First-principles data

According to DFT-PBEsol, IrPtAg2 (P4/mmm) has a magnetic moment of 0.08 μB per atom.

According to DFT-r2SCAN, MgRhH2 (P4/mmm) has a magnetic moment of 0.00 μB per atom.

At the r2SCAN+rVV10 level, Ta4SiTe4 (I4/mmm) shows a magnetic moment of 0.00 μB per atom.

At the vdW-DF3-opt2 level, LuHCl (R-3m) shows a magnetic moment of 0.00 μB per atom.

According to DFT-r2SCAN, YbPdPb (P-62m) has a magnetic moment of 0.00 μB per atom.

According to r2SCAN+rVV10, Na2V4O11 (C2/m) has a magnetic moment of 0.00 μB per atom.

According to DFT-r2SCAN, C15 TiCo2 (Fd-3m) has a magnetic moment of 0.69 μB per atom.

According to DFT-r2SCAN, Tl2TeCl4 (I4/mmm) has a magnetic moment of 0.00 μB per atom.

According to r2SCAN+rVV10, CaMgC (P4/nmm) has a magnetic moment of 0.00 μB per atom.

At the DFT-PBE level, EuCuBeSi2 (P4/nmm) shows a magnetic moment of 0.00 μB per atom.

At the DFT-r2SCAN level, ScS (scandium monosulfide) (P-6m2) shows a magnetic moment of 0.43 μB per atom.

At the r2SCAN+rVV10 level, BeBrCl (Cmc2_1) shows a magnetic moment of 0.00 μB per atom.

At the r2SCAN+D4 level, Cu2IBr (P4/nmm) shows a magnetic moment of 0.00 μB per atom.

At the rev-vdW-DF2 level, Lu2SiI2 (R-3m) shows a magnetic moment of 0.00 μB per atom.

According to DFT-r2SCAN, MgAgAl (Imma) has a magnetic moment of 0.00 μB per atom.

According to rev-vdW-DF2, SnClF (tin(II) chloride fluoride) (P2_1/m) has a magnetic moment of 0.00 μB per atom.